Calculated properties

Crystal	Space group	Theory	E above hull [meV/atom]	Crystal binding energy relative to isolated atoms [eV/atom]	Fermi-level density of states [per eV per atom]	Band-structure Sommerfeld coefficient γ_band [mJ/(mol K²)]	Density [g/cm^3]
CuGeSe₄Zn₂	I-42m	r2SCAN	98	3.08	0.46	8.72	5.20